Simulation summary

According to LDA, PbBa3Se4 in Pm-3m, #221 has a unit cell volume (Z = 1) of 261.4 Å³.
At the r2SCAN+U+rVV10 level, MnV3O12H12 in P1, #1 shows a unit cell volume (28 atoms) of 209.7 Å³.